Calculated properties

Crystal	System	Method	Conduction-band valley factor
zinc-blende BSb	carriers: electrons	PBEsol, with HSE06's band energies	10.1